{"compound": "YSAG (yttrium scandium aluminum garnet)", "method": "DFT-PBEsol", "unit cell volume (Z = 8) [Å³]": 1858, "volume per atom [Å³]": 11.61}
{"compound": "orthorhombic Ni₂Sc₂Si", "space_group": "Immm", "method": "vdW-DF2", "unit cell volume (10 atoms) [Å³]": 162.6, "volume per atom [Å³]": 16.26}
{"compound": "MnRhP4", "space_group": "P2/m", "method": "DFT-r2SCAN", "unit cell volume (Z = 1) [Å³]": 82.73}
{"compound": "triclinic LiNa₃O₅W", "space_group": "P1̄", "method": "DFT-r2SCAN", "unit cell volume [Å³]": 226.4, "number of formula units Z": 2}
{"compound": "Na4Fe(P3O9)2·2H2O", "space_group": "P-1", "method": "r²SCAN+U", "unit cell volume [Å³]": 443.1, "number of atoms in the cell": 35}
{"compound": "α-sodium metaaluminate", "method": "r²SCAN+rVV10", "unit cell volume (hexagonal axes) [Å³]": 111.7, "number of formula units Z": 3}
{"compound": "Zn2InSb2", "space_group": "P-3m1", "method": "DFT-PBEsol", "unit cell volume [Å³]": 121.5, "number of formula units Z": 1}
{"compound": "orthorhombic Al₂AsGaInP₃", "space_group": "Amm2", "method": "PBEsol+D3", "unit cell volume [Å³]": 350.4, "number of formula units Z": 2}
{"compound": "tetragonal BaHf₂O₆Pb", "space_group": "P4/mmm", "method": "SevenNet-l3i5 (machine-learned potential)", "unit cell volume [Å³]": 146.1, "number of atoms in the cell": 10}
{"compound": "monoclinic Al₂Cl₈Ra", "space_group": "P2/c", "method": "r²SCAN+rVV10", "unit cell volume [Å³]": 667.9, "number of atoms in the cell": 22}
{"compound": "CeMg2Si2-type As₂BaPd₂", "method": "DFT-r2SCAN", "unit cell volume (5 atoms) [Å³]": 111.3, "volume per atom [Å³]": 22.26}
{"compound": "Cd2Hg2ZnS5", "space_group": "R3m", "method": "PET-OMAD-S (machine-learned potential)", "unit cell volume (hexagonal axes) [Å³]": 714.6, "number of atoms in the cell": 30}
{"compound": "Cr2NiPt5", "space_group": "I4/mmm", "method": "r²SCAN+rVV10", "unit cell volume [Å³]": 225.9, "number of atoms in the cell": 16, "volume per atom [Å³]": 14.12}
{"compound": "cubic Pt₃V", "space_group": "Pm3̄m", "method": "DFT-r2SCAN", "unit cell volume (4 atoms) [Å³]": 59.28}
{"compound": "monoclinic ordered Mg₀.₅Cd₀.₅S", "space_group": "Cm", "method": "DFT-HSE06", "unit cell volume [Å³]": 770.1, "number of atoms in the cell": 32}
{"compound": "θ-tantalum mononitride", "method": "DFT-r2SCAN", "unit cell volume [Å³]": 21.63, "number of atoms in the cell": 2, "volume per atom [Å³]": 10.82}
{"compound": "tetragonal Al₄CrRu₅", "space_group": "P4/mmm", "method": "DFT-r2SCAN", "unit cell volume [Å³]": 132.0, "number of formula units Z": 1}
{"compound": "orthorhombic CGe₈Si", "space_group": "Imm2", "method": "GFN1-xTB (tight binding)", "unit cell volume [Å³]": 431.6, "number of atoms in the cell": 20}
{"compound": "trigonal C₂Hf₂NZr", "space_group": "P3m1", "method": "DFT-PBE", "unit cell volume (Z = 1) [Å³]": 74.67, "volume per atom [Å³]": 12.44}
{"compound": "YCo3B2", "space_group": "P6/mmm", "method": "OFR2", "unit cell volume (Z = 1) [Å³]": 63.55}
{"compound": "PbGaF7", "space_group": "P21", "method": "DFT-r2SCAN", "unit cell volume [Å³]": 227.0, "number of formula units Z": 2, "volume per atom [Å³]": 12.61}
{"compound": "monoclinic B₄Ni₅Sr₂", "space_group": "C2/m", "method": "DFT-r2SCAN", "unit cell volume (22 atoms) [Å³]": 279.2}
{"compound": "monoclinic Bi₂Ni₃Se₂", "space_group": "C2/m", "method": "r²SCAN+rVV10", "unit cell volume (Z = 4) [Å³]": 534.5, "volume per atom [Å³]": 19.09}
{"compound": "monoclinic CoSiZn₂", "space_group": "P2₁", "method": "DFT-r2SCAN", "unit cell volume (16 atoms) [Å³]": 203.0}
{"compound": "PbBi", "space_group": "P-6m2", "method": "DFT-PBEsol", "unit cell volume [Å³]": 60.23, "number of formula units Z": 1}
{"compound": "orthorhombic CoCu₃", "space_group": "Pmmn", "method": "DFT-r2SCAN", "remark": "not the ground state; doubtful: the cell isn't fully relaxed", "unit cell volume [Å³]": 90.94, "number of atoms in the cell": 8, "volume per atom [Å³]": 11.37}
{"compound": "hexagonal GeSn", "space_group": "P6₃mc", "method": "DFT-PBE", "unit cell volume [Å³]": 121.8, "number of formula units Z": 2}
{"compound": "orthorhombic N₃TaTh", "space_group": "Pnma", "method": "B3LYP", "unit cell volume [Å³]": 331.2, "number of formula units Z": 4}
{"compound": "tetragonal Ca₂Cl₃NaNi", "space_group": "P4/mmm", "method": "r²SCAN+rVV10", "unit cell volume [Å³]": 170.5, "number of atoms in the cell": 7}
{"compound": "ScRhAu2", "space_group": "I4/mmm", "method": "DFT-r2SCAN", "unit cell volume [Å³]": 133.1, "number of formula units Z": 2}
{"compound": "orthorhombic CdS₄SnTl₂", "space_group": "Pmma", "method": "DFT-r2SCAN", "unit cell volume (16 atoms) [Å³]": 387.8}
{"compound": "trigonal ordered Hf₀.₇₅Ti₀.₂₅P", "space_group": "P3m1", "method": "DFT-r2SCAN", "unit cell volume [Å³]": 138.5, "number of atoms in the cell": 8, "volume per atom [Å³]": 17.31}